First-principles data

| formula | space group | method | result |
|---|---|---|---|
| orthorhombic CdH2SCl2 | Cmc2_1 | r²SCAN+rVV10 | EFG tensor eigenvalue Vzz for Cd 5.47 ×10²¹ V/m²; electric field gradient asymmetry η at the cadmium nucleus 0.80; EFG tensor eigenvalue Vzz for H 1.89 ×10²¹ V/m²; electric field gradient asymmetry η at the hydrogen nucleus 0.07; H quadrupolar coupling constant CQ (absolute value) 0.130 MHz; highest H NQR frequency 0.100 MHz |
| orthorhombic ScCs3Sb2 | Ibam | r²SCAN+rVV10 | EFG tensor eigenvalue Vzz for Sc -2.01 ×10²¹ V/m²; electric field gradient asymmetry η at the scandium nucleus 0.46; Sc quadrupolar coupling constant CQ (absolute value) 10.7 MHz; highest Sc NQR frequency 2.24 MHz; EFG tensor eigenvalue Vzz for Sb 5.91 ×10²¹ V/m²; electric field gradient asymmetry η at the antimony nucleus 0.40 |